1. hexagonal TiFeP [P-62m]: r2SCAN meta-GGA ΔE_hull 0.0 meV/atom, atomization energy per atom 5.25 eV/atom, DOS(E_F) 0.42 per eV per atom, Sommerfeld parameter γ from the bare DOS at E_F 3.00 mJ/(mol K²), ρ 5.97 g/cm³
2. trigonal Co2Zn [P-3m1]: r2SCAN meta-GGA ΔE_hull 68 meV/atom, atomization energy per atom 3.61 eV/atom, DOS(E_F) 0.58 per eV per atom, Sommerfeld parameter γ from the bare DOS at E_F 4.11 mJ/(mol K²), ρ 8.79 g/cm³
3. orthorhombic SrCrN2 [Cmce]: r2SCAN meta-GGA ΔE_hull 92 meV/atom, atomization energy per atom 4.66 eV/atom, DOS(E_F) 0.14 per eV per atom, Sommerfeld parameter γ from the bare DOS at E_F 1.36 mJ/(mol K²), ρ 4.77 g/cm³
4. cubic Y4SiSe3 [Pm-3m]: r2SCAN meta-GGA ΔE_hull 19 meV/atom, atomization energy per atom 5.41 eV/atom, DOS(E_F) 0.32 per eV per atom, Sommerfeld parameter γ from the bare DOS at E_F 5.92 mJ/(mol K²), ρ 5.32 g/cm³
5. ZrRh5In4 [P4/mmm]: r2SCAN meta-GGA ΔE_hull 44 meV/atom, atomization energy per atom 4.86 eV/atom, DOS(E_F) 0.48 per eV per atom, Sommerfeld parameter γ from the bare DOS at E_F 11.3 mJ/(mol K²), ρ 10.57 g/cm³
6. tetragonal Ca2Pd4InSn3 [P-4m2]: r2SCAN meta-GGA ΔE_hull 21 meV/atom, atomization energy per atom 3.98 eV/atom, DOS(E_F) 0.50 per eV per atom, Sommerfeld parameter γ from the bare DOS at E_F 11.8 mJ/(mol K²), ρ 7.30 g/cm³, heat of formation with spin-orbit effects included -0.697 eV/atom
7. monoclinic Au3In4 [C2/m]: r2SCAN meta-GGA ΔE_hull 1 meV/atom, atomization energy per atom 3.13 eV/atom, DOS(E_F) 0.36 per eV per atom, Sommerfeld parameter γ from the bare DOS at E_F 5.88 mJ/(mol K²), ρ 10.87 g/cm³, heat of formation with spin-orbit effects included -0.310 eV/atom
8. BaAg4Sn6 [P-6m2]: r2SCAN meta-GGA ΔE_hull 131 meV/atom, atomization energy per atom 3.08 eV/atom, DOS(E_F) 0.38 per eV per atom, Sommerfeld parameter γ from the bare DOS at E_F 9.9 mJ/(mol K²), ρ 7.69 g/cm³, heat of formation with spin-orbit effects included -0.068 eV/atom
9. monoclinic Sn6SbAs2Te3 [C2/m]: r²SCAN+rVV10 ΔE_hull 40 meV/atom, atomization energy per atom 3.24 eV/atom, DOS(E_F) 0.53 per eV per atom, Sommerfeld parameter γ from the bare DOS at E_F 15.1 mJ/(mol K²), ρ 6.76 g/cm³, heat of formation with spin-orbit effects included -0.130 eV/atom
10. YbSiCl [P-3m1]: r²SCAN+rVV10 ΔE_hull 58 meV/atom, atomization energy per atom 4.38 eV/atom, DOS(E_F) 0.38 per eV per atom, Sommerfeld parameter γ from the bare DOS at E_F 2.70 mJ/(mol K²), ρ 5.76 g/cm³, heat of formation with spin-orbit effects included -1.586 eV/atom
11. rhombohedral SrNi2Cu [R-3m]: r2SCAN meta-GGA ΔE_hull 25 meV/atom, atomization energy per atom 3.77 eV/atom, DOS(E_F) 0.73 per eV per atom, Sommerfeld parameter γ from the bare DOS at E_F 6.84 mJ/(mol K²), ρ 6.00 g/cm³
12. tetragonal NiPt2Ag [P4/mmm]: r2SCAN meta-GGA ΔE_hull 30 meV/atom, atomization energy per atom 4.80 eV/atom, DOS(E_F) 0.63 per eV per atom, Sommerfeld parameter γ from the bare DOS at E_F 5.92 mJ/(mol K²), ρ 15.76 g/cm³, heat of formation with spin-orbit effects included -0.060 eV/atom
13. rhombohedral LaNiGaAl [R3m]: r2SCAN meta-GGA ΔE_hull 115 meV/atom, atomization energy per atom 4.32 eV/atom, DOS(E_F) 0.68 per eV per atom, Sommerfeld parameter γ from the bare DOS at E_F 6.36 mJ/(mol K²), ρ 6.02 g/cm³
14. rhombohedral ordered Cs1.5K0.5O3 [R-3c]: r2SCAN meta-GGA ΔE_hull 36 meV/atom, atomization energy per atom 3.00 eV/atom, DOS(E_F) 1.04 per eV per atom, Sommerfeld parameter γ from the bare DOS at E_F 12.25 mJ/(mol K²), ρ 4.06 g/cm³
15. Ni9In2Ga [P4/mmm]: r2SCAN meta-GGA ΔE_hull 51 meV/atom, atomization energy per atom 4.24 eV/atom, DOS(E_F) 0.63 per eV per atom, Sommerfeld parameter γ from the bare DOS at E_F 17.9 mJ/(mol K²), ρ 9.44 g/cm³
16. monoclinic K3Pb2CeSe6 [C2/m]: r²SCAN+rVV10 ΔE_hull 29 meV/atom, atomization energy per atom 3.72 eV/atom, DOS(E_F) 0.57 per eV per atom, Sommerfeld parameter γ from the bare DOS at E_F 16.0 mJ/(mol K²), ρ 5.22 g/cm³, heat of formation with spin-orbit effects included -1.226 eV/atom
17. hexagonal HfMnGa [P6_3/mmc]: r2SCAN meta-GGA ΔE_hull 8 meV/atom, atomization energy per atom 4.54 eV/atom, DOS(E_F) 0.41 per eV per atom, Sommerfeld parameter γ from the bare DOS at E_F 2.88 mJ/(mol K²), ρ 9.97 g/cm³, heat of formation with spin-orbit effects included -0.399 eV/atom
18. Y2Ru2Zn15 [R-3m]: r2SCAN meta-GGA ΔE_hull 21 meV/atom, atomization energy per atom 2.52 eV/atom, DOS(E_F) 0.26 per eV per atom, Sommerfeld parameter γ from the bare DOS at E_F 11.6 mJ/(mol K²), ρ 7.77 g/cm³
19. Sr3CaCu2 [C2/m]: r2SCAN meta-GGA ΔE_hull 17 meV/atom, atomization energy per atom 2.59 eV/atom, DOS(E_F) 0.66 per eV per atom, Sommerfeld parameter γ from the bare DOS at E_F 9.30 mJ/(mol K²), ρ 3.25 g/cm³
20. trigonal YAcAu2Si2 [P-3m1]: r2SCAN meta-GGA ΔE_hull 0.0 meV/atom, atomization energy per atom 4.88 eV/atom, DOS(E_F) 0.30 per eV per atom, Sommerfeld parameter γ from the bare DOS at E_F 4.20 mJ/(mol K²), ρ 9.30 g/cm³, heat of formation with spin-orbit effects included -0.937 eV/atom
21. tetragonal SrPd2Zn9 [I4_1/amd]: r2SCAN meta-GGA ΔE_hull 6 meV/atom, atomization energy per atom 2.30 eV/atom, DOS(E_F) 0.49 per eV per atom, Sommerfeld parameter γ from the bare DOS at E_F 13.8 mJ/(mol K²), ρ 7.58 g/cm³
22. orthorhombic Ca2Cu2Sn [Immm]: r2SCAN meta-GGA ΔE_hull 71 meV/atom, atomization energy per atom 3.43 eV/atom, DOS(E_F) 0.29 per eV per atom, Sommerfeld parameter γ from the bare DOS at E_F 3.40 mJ/(mol K²), ρ 4.95 g/cm³, heat of formation with spin-orbit effects included -0.389 eV/atom
23. Sb2As [C2/m]: r²SCAN+rVV10 ΔE_hull 80 meV/atom, atomization energy per atom 2.81 eV/atom, DOS(E_F) 0.41 per eV per atom, Sommerfeld parameter γ from the bare DOS at E_F 2.88 mJ/(mol K²), ρ 6.67 g/cm³, heat of formation with spin-orbit effects included 0.075 eV/atom
24. cubic ScPt2Sn [Fm-3m]: r2SCAN meta-GGA ΔE_hull 97 meV/atom, atomization energy per atom 5.59 eV/atom, DOS(E_F) 0.47 per eV per atom, Sommerfeld parameter γ from the bare DOS at E_F 4.40 mJ/(mol K²), ρ 12.98 g/cm³, heat of formation with spin-orbit effects included -0.888 eV/atom